Simulation summary

At the a thermal average over PBEsol's bands (fitted to HSE06's) level, SrCa4O5 (I4/m) (carriers: electrons) shows a conduction-band conductivity mass m*_σ based on HSE06 band energies of 0.559 m₀.